DFT results

double perovskite barium magnesium tungstate by r2SCAN → volume of the conventional unit cell 534.0 Å³, number of atoms in the cell 40
Zr4NbC3N2 (R-3m, No. 166) by PBEsol → volume of the conventional unit cell (hexagonal axes, 30 atoms) 360.5 Å³, volume per atom 12.02 Å³
Pb6S5Se (P2/m) by r2SCAN → volume of the conventional unit cell 325.3 Å³, number of formula units Z 1
Hg4SSeTe2 (P-4m2) by PET-OMat-S (machine-learned potential) → volume of the conventional unit cell (8 atoms) 262.2 Å³
InSb5Te9 (Cm, No. 8) by HSE06+D3 → volume of the conventional unit cell (30 atoms) 960.7 Å³
SrZnPH (P4/nmm, No. 129) by r2SCAN → volume of the conventional unit cell 143.0 Å³, number of atoms in the cell 8, volume per atom 17.87 Å³
Ca2Zn3SSe4 (R3m, No. 160) by LDA+U → volume of the conventional unit cell (hexagonal axes) 733.8 Å³, number of atoms in the cell 30
half-Heusler TaFeSb (F-43m, No. 216) by r2SCAN+rVV10 → volume of the conventional unit cell 205.1 Å³, number of formula units Z 4, volume per atom 17.09 Å³
Lu4CoSn8 (Pmm2, No. 25) by r2SCAN → volume of the conventional unit cell (13 atoms) 310.7 Å³
Ca2IrH5 (I4mm, No. 107) by r2SCAN → volume of the conventional unit cell (Z = 2) 188.0 Å³
NaYTe4O10 (P42/nbc) by BEEF-vdW → volume of the conventional unit cell 1141 Å³, number of atoms in the cell 64, volume per atom 17.83 Å³
InBAl2N4 (P-42m, No. 111) by RPBE → volume of the conventional unit cell 84.63 Å³, number of atoms in the cell 8
CsSbAsS4 (P-1, No. 2) by r2SCAN+rVV10 → volume of the conventional unit cell (Z = 2) 379.7 Å³
Au2P3 (C2/m, No. 12) by PBEsol → volume of the conventional unit cell 375.2 Å³, number of formula units Z 4, volume per atom 18.76 Å³
Ruddlesden–Popper Sr3V2O7 by CHGNet 0.3.0 (machine-learned potential) → volume of the conventional unit cell 312.3 Å³, number of formula units Z 2, volume per atom 13.01 Å³
Nb3Co (P4/mmm) by MACE-MPA-0 (machine-learned potential) → volume of the conventional unit cell (4 atoms) 65.70 Å³
BaAl2HfO6 (R32) by MACE-MPA-0 (machine-learned potential) → volume of the conventional unit cell (hexagonal axes) 337.5 Å³, number of formula units Z 3, volume per atom 11.25 Å³
Sc5Si3 (P6_3/mcm, No. 193) by PBEsol → volume of the conventional unit cell (Z = 2) 305.0 Å³
Y6ScInN8 (C2/m) by r2SCAN → volume of the conventional unit cell 448.5 Å³, number of formula units Z 2
RuGe (Pm-3m) by HSE06 → volume of the conventional unit cell 26.86 Å³, number of formula units Z 1
Ta2CrB6 (P6/mmm) by r2SCAN+rVV10 → volume of the conventional unit cell (Z = 1) 78.39 Å³, volume per atom 8.710 Å³
LaNi4Si (Cmmm, No. 65) by SevenNet-l3i5 (machine-learned potential) → volume of the conventional unit cell 173.3 Å³, number of formula units Z 2
BaCu2V2O8 (I-42d) by r2SCAN+U → volume of the conventional unit cell 1334 Å³, number of formula units Z 8
Ba4ZrIr2O12 (R-3m, No. 166) by r2SCAN → volume of the conventional unit cell (hexagonal axes) 808.8 Å³, number of atoms in the cell 57
La3Ni8Zn (R3m, No. 160) by r2SCAN → volume of the conventional unit cell (hexagonal axes) 549.0 Å³, number of formula units Z 3
TiSiC2 (P3m1, No. 156) by r2SCAN → volume of the conventional unit cell 140.3 Å³, number of formula units Z 3
W2Mo2Se3Te5 (Pm, No. 6) by PBE+D3(BJ) → volume of the conventional unit cell 275.8 Å³, number of formula units Z 1
ordered Cd0.75Hg0.25Se (P-43m, No. 215) by r2SCAN → volume of the conventional unit cell 232.8 Å³, number of atoms in the cell 8
Cu2CdGeTe4 (I-42m) by PBEsol → volume of the conventional unit cell (Z = 2) 448.0 Å³
CsCuZrS3 (Cmcm, No. 63) by BEEF-vdW → volume of the conventional unit cell (24 atoms) 595.2 Å³
KGe3As3 (Pnma, No. 62) by r2SCAN → volume of the conventional unit cell (28 atoms) 752.4 Å³
Mg3ZnSe4 (Cm, No. 8) by PBEsol → volume of the conventional unit cell 403.2 Å³, number of formula units Z 2, volume per atom 25.20 Å³